At the DFT-PBE level, Mn4Ni3Pt (space group P4/mmm, tetragonal) shows a μ0H_a (PBE) of 2.1 T, a dimensionless magnetic hardness κ from DFT-PBE of 0.73, a theoretical limit of the maximum energy product (BH)_max in PBE of 754 kJ/m³ and a μ_0M (PBE) of 1.95 T. According to DFT-PBE, MnNi2Pt (space group P4/mmm) has a μ0H_a (PBE) of 17.5 T, a dimensionless magnetic hardness κ from DFT-PBE of 2.80, a theoretical limit of the maximum energy product (BH)_max in PBE of 247 kJ/m³ and a μ_0M (PBE) of 1.12 T.